{"compound": "KTbMo2O8", "space_group": "Pbcn", "method": "r2SCAN meta-GGA", "oxygen 2p occupation number per atom": 4.8, "occupied O 2p band center relative to the valence band maximum [eV]": -2.00}
{"compound": "Pb2Zn3S2Se3", "space_group": "R3m", "method": "DFT (PBEsol)", "softest optical mode frequency at q = 0 (negative if unstable) [1/cm]": -26.53}
{"compound": "C4H12Cl2PdS2", "space_group": "P2_1/c", "method": "r2SCAN+rVV10", "Cl quadrupolar coupling magnitude [MHz]": 37.6, "highest nuclear quadrupole resonance frequency of chlorine [MHz]": 18.9}
{"compound": "InAl2P3", "space_group": "Cc", "system": "Er on In's site, in the growth that favours it most", "method": "r2SCAN with HSE06 band edges", "E_form (EF at midgap) [eV]": 1.86}
{"compound": "CaCuAl", "space_group": "Pbcm", "method": "r2SCAN meta-GGA", "ΔEf [eV atom⁻¹]": -0.27}
{"compound": "Hf2Ni3Rh3", "space_group": "Pmmm", "method": "r2SCAN meta-GGA", "remark": "metallic, and in good metals electrons carry most of the heat", "bulk modulus divided by modulus of rigidity": 1.99, "vl [km s⁻¹]": 5.32, "transverse elastic wave velocity vt [km s⁻¹]": 2.92, "average sound velocity [km s⁻¹]": 3.25, "Debye temperature [K]": 402, "minimum phonon thermal conductivity [W m-1 K-1]": 1.1}
{"compound": "InGa3Se4", "space_group": "P6_3mc", "method": "HSE06 hybrid DFT", "calculated minimum direct band gap [eV]": 1.55}
{"compound": "YCu2F8", "space_group": "I422", "method": "r2SCAN meta-GGA", "calculated density [g/cc]": 4.24}
{"compound": "Ac4Ir2I", "space_group": "R-3m", "method": "r2SCAN+D4", "mean atomic volume [A^3/atom]": 36.1}
{"compound": "γ-germanium nitride", "method": "r2SCAN meta-GGA", "elastic tensor component C11 [GPa]": 404, "elastic tensor component C12 [GPa]": 169, "elastic tensor component C44 [GPa]": 244}
{"compound": "La2Ni4ZnGe3", "space_group": "P-4m2", "method": "r2SCAN meta-GGA", "small-sphere absorption in water over the 400–700 nm range [μm²/μm³]": 21, "small-sphere absorption in water over the 700–1350 nm range [μm²/μm³]": 6.8}
{"compound": "YMnGa", "space_group": "Imma", "method": "r2SCAN+DMFT at 600 K with a fixed double counting, paramagnetic, with an assumed rate for phonons", "ρ(T = 600 K) calculated within DMFT [micro-ohm cm]": 154, "paramagnetic DMFT Seebeck coefficient at 600 K [μV/K]": 3}